Simulation summary

Q: What does DFT-PBEsol give for MoW3 (Immm) (+2% biaxial strain in the (010) plane, other dimensions held)?
A: The lowest optical phonon at the zone centre (negative if imaginary) is 113.9 cm⁻¹.